First-principles data

Crystal; Symmetry; Case; Theory; Remark; Result
IrW5Ta6; Immm, No. 71; -; DFT (r2SCAN); -; atomic volume 16.6 A^3/atom
Ag2MgSr3; P4/mmm, No. 123; -; PET-MAD-S 1.6 (machine-learned potential); without LO-TO splitting; highest Γ-point phonon frequency 164 cm-1
InScZnS4; Imma, No. 74; -; DFT (r2SCAN); -; "size of the Sc NMR quadrupolar coupling CQ 4.37 MHz; frequency of the uppermost Sc NQR line 0.917 MHz; Vzz(In) 2.81 ×10²¹ V/m²; indium electric field gradient (EFG) asymmetry parameter 0.11; size of the In NMR quadrupolar coupling CQ 52.4 MHz; frequency of the uppermost In NQR line 8.73 MHz"
CaH4C4O6; C2221; -; hybrid DFT (HSE06); -; "calculated direct gap Eg^dir 6.63 eV; calculated Eg^SOC 6.54 eV"
HfRh3B; Pm-3m; -; DFT (r2SCAN); -; lowest zone-center optical phonon frequency (negative if imaginary) 102.8 cm-1
TeSO4; Ima2, No. 46; -; GW (G₀W₀@r²SCAN); -; "calculated direct gap Eg^dir 5.40 eV; quasiparticle weight at the valence band maximum 0.78; Z(CBM) 0.81; calculated Eg^SOC 4.95 eV; calculated smallest direct gap including spin–orbit coupling (SOC) 5.17 eV"
Ag3Ho2CsTe5; Cmcm, No. 63; -; r²SCAN+rVV10; -; "average phonon frequency of the Cs atoms 61 cm-1; average phonon frequency of the Ag atoms 77 cm-1; average phonon frequency of the Ho atoms 85 cm-1; average phonon frequency of the Te atoms 104 cm-1"
BaIr2In5; Immm; (100) surface, 10.9 Å film; DFT (r2SCAN); -; γ_surf 0.93 J m-2
BaNi3Ge2; C2/m; -; DFT (r2SCAN); -; "number of 4p electrons per germanium atom in filled states 3.4; occupied Ge 4p band center relative to the Fermi level -3.15 eV"
a-Si22.8Ba13.2Al4O50.4N9.6; -; -; r²SCAN+rVV10; a learned potential made the glass; "minimum thermal conductivity at room temperature (Cahill-Pohl model) 0.82 W/m-K; high-temperature k_min from the Cahill model 0.89 W/m-K; vL 4.70 km/s; transverse sound speed cT 2.63 km/s"
CuPO3; R-3, No. 148; hole carriers; r²SCAN + SOC; The holes are so heavy that they may hop rather than move in bands, which the calculation assumes; "(PF/τ)_max (300 K) 4.9 ×10¹⁰ W/(m K² s); (PF/τ)_max (600 K) 6.2 ×10¹⁰ W/(m K² s); (PF/τ)_max (900 K) 7.6 ×10¹⁰ W/(m K² s)"
Ga5CuTe8; P-42m, No. 111; at 300 K; r²SCAN+rVV10; -; "heat-carrier mean free path (median) 74 nm; median velocity of the phonons responsible for heat conduction 1.7 km/s; median lifetime of the phonons responsible for heat conduction 41 ps"
VTl2Br2Cl4; Immm, No. 71; -; r²SCAN+U+rVV10; -; E_f -1.16 eV atom⁻¹
AgNCO; P21/m, No. 11; two-dimensional crystal, 1 layer; rVV10; -; electron band mass 0.60 m_e
C13H14ClN3O3Pt; P-1, No. 2; -; r²SCAN+rVV10; -; "Vzz(Cl) 16.6 ×10²¹ V/m²; chlorine electric field gradient (EFG) asymmetry parameter 0.34; size of the Cl NMR quadrupolar coupling CQ 32.9 MHz; frequency of the uppermost Cl NQR line 16.7 MHz"
ZrOs in contact with GaAs (001); -; -; r²SCAN with HSE06 band edges; this method failed its lab check; "Ec − EF at the interface 0.41 eV; EF − Ev at the interface 0.81 eV"
In2SrP2; P63/mmc, No. 194; -; DFT (r2SCAN); -; "shear modulus μ 38 GPa; elastic modulus (E) 93 GPa"
cubic Mn7PbO12; -; -; r²SCAN+U; -; "volume magnetization μ0M 1.52 T; spin polarization at EF 100 %"
Sc2Se; Pnma, No. 62; -; hybrid DFT (HSE06); -; calculated energy gap 0.00 eV
type-I clathrate K4Si23; -; -; DFT (r2SCAN); -; Si 3p partial density of states at the Fermi level per eV per Si atom 0.29
Ba2Co2Ge2C; P-1; -; DFT (r2SCAN); -; ρλ along the worst axis 62.8 ×10⁻¹⁶ Ω m²
NiPbNa2F8; Cmmm, No. 65; -; r²SCAN+U; -; "Néel temperature TN 0.53 K; magnetic transition temperature from mean-field theory (MFT) 1.3 K; Weiss constant θ -1.3 K; magnon band width 0.35 meV; largest spin-wave velocity 0.29 km/s"
SmKSe2; R-3m, No. 166; at 300 K; r²SCAN+rVV10; -; "lattice contribution to the thermal conductivity along a within one grain of size 100 nm 4.0 W/m-K; grain-interior phonon thermal conductivity parallel to b at 100 nm grain size 4.0 W/m-K; c-axis κph within one 100 nm crystallite 1.6 W/m-K"
Ru2As3P; Pm; -; r²SCAN + SOC; The undoped crystal's own electrons and holes change the coefficient by 10 μV/K or more up to 10¹⁸ per cm³ at 600 K and up to 10²⁰ at 900 K, and the second set's often at heavier doping and lower temperature too. Those values hang on the gap, and on giving electrons and holes the same relaxation time. r2SCAN usually makes a gap too narrow. HSE06 gives these bands a gap of 0.84 eV; "undoped electrical conductivity over relaxation time at room temperature 0.00025 ×10¹⁸ per Ω m s; undoped electrical conductivity over relaxation time at 600 K 0.075 ×10¹⁸ per Ω m s; undoped electrical conductivity over relaxation time at 900 K 0.71 ×10¹⁸ per Ω m s"
ZrYTe3; C2/m, No. 12; -; r²SCAN+rVV10; -; ρλ along the worst axis 45.4 ×10⁻¹⁶ Ω m²
Rb3PO4; Pnma, No. 62; -; r²SCAN shifted to the HSE06 gap; -; "long-wavelength index of refraction 1.57; high-frequency dielectric constant 2.46; refractive index n (λ = 589 nm) 1.58; birefringence Δn at long wavelengths 0.004; birefringence value (Δn) at λ = 589 nm 0.004; reciprocal dispersive power 68"
olivine-type SnMg2S4; -; substitutional Cr impurity at the Sn site; r²SCAN with HSE06 band edges; -; "trap level Et − Ev (2+/+) 0.49 eV; trap depth Ec − Et (2+/+) 2.76 eV; trap level Et − Ev (+/0) 0.69 eV; trap depth Ec − Et (+/0) 2.55 eV; trap level Et − Ev (0/-) 2.01 eV; trap depth Ec − Et (0/-) 1.23 eV"
IrAgS2; P63/mmc, No. 194; -; DFT (r2SCAN); -; "energy above the ground-state hull 0.0 meV/atom; atomization energy per atom 4.37 eV atom⁻¹; density 7.71 g/cc; energy of formation including the spin-orbit interaction -0.395 eV atom⁻¹"
InLaTeO6; P-31c, No. 163; -; DFT (r2SCAN); without LO-TO splitting; highest Γ-point phonon frequency 709 cm-1
Tm(OH)2Br; P21/m; -; r²SCAN+rVV10; -; "electron effective mass me* at 7° to [101] 0.78 m_e; electron mass parallel to the b-axis 0.97 m_e; electron effective mass me* at 14° to [10−1] 2.4 m_e"
Fm-3m Co2MnSn(110) on P4mm BaTiO3(100); -; -; r²SCAN+rVV10 with HSE06 band edges; this method failed a lab check: a barrier's change between two metals on one substrate; "Ec − EF at the interface 0.17 eV; EF − Ev at the interface 3.11 eV"
NiFe3Y2; R-3m, No. 166; -; DFT (r2SCAN); -; g(EF) 0.71 per eV per atom